First-principles data

At the r²SCAN level, HfPt7Si2 (I4/mmm) shows a bulk modulus B of 238 GPa.
At the r2SCAN+U level, K3MnRe2O9 (P-3m1) shows a manganese site moment of 4.16 μ_B and a rhenium site moment of -0.16 μ_B.
According to r2SCAN+U, tetragonal Mg30NiFeO32 (magnesium nickel iron oxide) (P4/mmm) has a VBM offset between the two spin channels of 0.91 eV and a width of the fully spin-polarized energy window above the CBM of 0.68 eV.
At the rVV10 level, triclinic C4H8N10O8 (P-1) (+0.8% biaxial strain in the (010) plane) shows a calculated band gap of 2.49 eV.